Computed values

[HSE06 + SOC] Ga4TiO8 [No. 12], conduction-band electrons: highest power factor over relaxation time (300 K) = 11 ×10¹⁰ W/(m K² s), highest power factor over relaxation time (600 K) = 18 ×10¹⁰ W/(m K² s), highest power factor over relaxation time (900 K) = 21 ×10¹⁰ W/(m K² s)
[r²SCAN] PbSc2O2 [No. 139], (1 0 2) slab: work function = 3.24 eV